Simulation summary

Calculations on PbTiO3 (PTO) (space group Amm2, orthorhombic) with r2SCAN yield a cell volume V of 125.7 Å³ and a number of formula units Z of 2.
With PBEsol, we obtain for Cu4InY (space group F-43m, cubic) a cell volume V (Z = 4) of 362.2 Å³.
Calculations on MnO8RbSe2 (space group P-1, triclinic) with r2SCAN yield a cell volume V of 186.8 Å³ and a number of formula units Z of 1.
Calculations on HgAlSI (space group P3m1) with r²SCAN+D3(BJ) yield a cell volume V of 116.8 Å³, a number of atoms in the cell of 4 and a volume per atom of 29.20 Å³.
With PET-OMAD-S (machine-learned potential), we obtain for body-centered cubic lithium metal a cell volume V of 40.47 Å³ and a number of atoms in the cell of 2.
With MACE-MPA-0 (machine-learned potential), we obtain for AsW (space group P4/nmm, tetragonal) a cell volume V of 62.71 Å³ and a number of atoms in the cell of 4.
Calculations on KCu2Rh6O12 (space group C2/m) with r2SCAN yield a cell volume V (42 atoms) of 543.5 Å³ and a volume per atom of 12.94 Å³.
Calculations on Cd2Hg3STe4 (space group Cm, monoclinic) with PET-MAD-S 1.6+D3(BJ) (machine-learned potential) yield a cell volume V of 653.0 Å³, a number of formula units Z of 2 and a volume per atom of 32.65 Å³.
With r2SCAN, we obtain for AuCo2PtTa3 (space group Cmmm, orthorhombic) a cell volume V (Z = 4) of 436.8 Å³.
Calculations on Ca3MgO8 (space group R-3, rhombohedral) with SevenNet-l3i5 (machine-learned potential) yield a cell volume V (hexagonal axes, Z = 3) of 449.6 Å³ and a volume per atom of 12.49 Å³.
Calculations on CoRh2Se4 (space group Fd-3m, cubic) with r2SCAN yield a cell volume V of 1033 Å³ and a number of atoms in the cell of 56.
With r²SCAN+D4, we obtain for AsBiMg2O6 (space group Cmcm, orthorhombic) a cell volume V (40 atoms) of 516.8 Å³ and a volume per atom of 12.92 Å³.
With r2SCAN, we obtain for HMn6Ru2 (space group I4/mmm, tetragonal) a cell volume V of 227.7 Å³ and a number of formula units Z of 2.
Calculations on Fe3Ni2 (space group P4/mmm, tetragonal) with r2SCAN yield a cell volume V of 113.2 Å³ and a number of atoms in the cell of 10.
Calculations on LiLaIr2H6 (space group Fm-3m) with r2SCAN yield a cell volume V (40 atoms) of 393.2 Å³.
Calculations on Na3CmF8 (space group I4/mmm) with r2SCAN yield a cell volume V (24 atoms) of 311.3 Å³.
With MACE-MPA-0 (machine-learned potential), we obtain for AgCu3Co2Sn2 (space group R3m) a cell volume V (hexagonal axes) of 353.8 Å³, a number of formula units Z of 3 and a volume per atom of 14.74 Å³.
Calculations on Cu3SbSe4 (space group I-42m) with r²SCAN+rVV10 yield a cell volume V (16 atoms) of 357.0 Å³.
Calculations on AuNbRh (space group I4mm, tetragonal) with r2SCAN yield a cell volume V of 98.34 Å³ and a number of formula units Z of 2.
Calculations on Pb4S2SeTe (space group Pm, monoclinic) with r²SCAN+rVV10 yield a cell volume V (8 atoms) of 238.8 Å³ and a volume per atom of 29.85 Å³.
Calculations on AtCN (space group R3m, rhombohedral) with r²SCAN+D3(BJ)+SOC yield a cell volume V (hexagonal axes, Z = 3) of 243.9 Å³.
Calculations on In2S3Se2 (space group C2/m, monoclinic) with rev-vdW-DF2 yield a cell volume V of 352.4 Å³ and a number of atoms in the cell of 14.
With r2SCAN, we obtain for IrPb (space group Cmcm, orthorhombic) a cell volume V of 168.1 Å³, a number of formula units Z of 4 and a volume per atom of 21.01 Å³.
Calculations on NS3Tb3 (space group Pnma, orthorhombic) with r2SCAN yield a cell volume V of 593.9 Å³ and a number of formula units Z of 4.
Calculations on rutile VO2 (space group P42/mnm) with r2SCAN yield a cell volume V of 57.90 Å³, a number of formula units Z of 2 and a volume per atom of 9.650 Å³.
Calculations on C2HfN2Ti3 (space group Pmmm, orthorhombic) with MACE-MPA-0 (machine-learned potential) yield a cell volume V (8 atoms) of 83.71 Å³ and a volume per atom of 10.46 Å³.
With PBE, we obtain for BiLi2NbO6 (space group R3, rhombohedral) a cell volume V (hexagonal axes) of 342.2 Å³ and a number of atoms in the cell of 30.
With LDA, we obtain for BaSrBiF (space group P4/nmm) a cell volume V of 242.1 Å³ and a number of atoms in the cell of 8.
Calculations on In2Si (space group C2/m, monoclinic) with PBEsol yield a cell volume V (Z = 4) of 270.0 Å³.
Calculations on B6BeFe5Mo6 (space group P2_1/m, monoclinic) with r2SCAN yield a cell volume V (Z = 2) of 371.2 Å³.
Calculations on monoclinic AlNbO4 (space group C2/m) with MS0 yield a cell volume V of 281.8 Å³ and a number of atoms in the cell of 24.
Calculations on AsC2Hf4S (space group P-6m2, hexagonal) with optB88-vdW yield a cell volume V (8 atoms) of 123.5 Å³.